DFT results

Formula, Symmetry, Case, Method, Result
Ga2GeO5, Pnnm, at 20 GPa, DFT-r2SCAN, maximum first-shell bond length around gallium 1.991 Å; ΔV/V_0 -11.15 %
GaCuSeTe, I2_12_12_1, under biaxial strain of +1.6% in the (100) plane, DFT-r2SCAN, maximum first-shell bond length around gallium 2.624 Å; out-of-plane strain ε_⊥ for the (100) orientation -1.790 %